Calculations on tetragonal TiWN in P4/nmm, no. 129 with SevenNet-l3i5 (machine-learned potential) yield a volume of the unit cell of 70.75 Å³ and a number of atoms in the cell of 6. With r2SCAN+rVV10, we obtain for orthorhombic La₅Bi₄Se in Immm, no. 71 a volume of the unit cell of 694.4 Å³ and a number of formula units Z of 2. With r2SCAN meta-GGA, we obtain for orthorhombic BaSr₅Au₆ in Cmmm, no. 65 a volume of the unit cell (Z = 2) of 678.2 Å³. Calculations on B2 CoAl in Pm-3m with MS-B86bl yield a volume of the unit cell of 22.77 Å³ and a number of atoms in the cell of 2. With PET-OMAD-S (machine-learned potential), we obtain for rhombohedral La₂YAlO₆ in R3̄, no. 148 a volume of the unit cell (hexagonal axes) of 393.9 Å³ and a number of formula units Z of 3. Calculations on tetragonal GeS₂ in P4₂/nmc, no. 137 with DFT-LDA yield a volume of the unit cell (Z = 2) of 124.5 Å³ and a volume per atom of 20.75 Å³. With DFT (PBEsol), we obtain for hexagonal Fe₂Si in P6₃/mmc, no. 194 a volume of the unit cell (Z = 2) of 64.89 Å³ and a volume per atom of 10.82 Å³. With r2SCAN meta-GGA, we obtain for monoclinic Ni₃Ga₂Ge in C2/m, no. 12 a volume of the unit cell of 312.2 Å³ and a number of atoms in the cell of 24. Calculations on orthorhombic YZr₂ in Cmcm, no. 63 with r2SCAN meta-GGA yield a volume of the unit cell of 314.6 Å³ and a number of atoms in the cell of 12. With r2SCAN meta-GGA, we obtain for tetragonal AcRu₂Si₂ in I4/mmm, no. 139 a volume of the unit cell of 189.8 Å³, a number of formula units Z of 2 and a volume per atom of 18.98 Å³. Calculations on monoclinic Ca₃Zn₂As₄ in C2/m, no. 12 with SOGGA yield a volume of the unit cell of 383.8 Å³, a number of atoms in the cell of 18 and a volume per atom of 21.32 Å³. Calculations on orthorhombic PdPtCuAl in Pmmm, no. 47 with r2SCAN meta-GGA yield a volume of the unit cell (4 atoms) of 54.64 Å³ and a volume per atom of 13.66 Å³. With SevenNet-l3i5 (machine-learned potential), we obtain for monoclinic Nb₂W₂Mo in C2/m, no. 12 a volume of the unit cell (Z = 2) of 169.1 Å³. Calculations on CdS in P63/mmc with DFT (PBE) yield a volume of the unit cell of 84.79 Å³ and a number of formula units Z of 2. With r2SCAN meta-GGA, we obtain for LaAl in Cmcm a volume of the unit cell of 425.0 Å³, a number of formula units Z of 8 and a volume per atom of 26.56 Å³. Calculations on cubic Cs₂NaGaF₆ in Fm3̄m, no. 225 with HSE06 hybrid DFT yield a volume of the unit cell of 671.9 Å³, a number of atoms in the cell of 40 and a volume per atom of 16.80 Å³.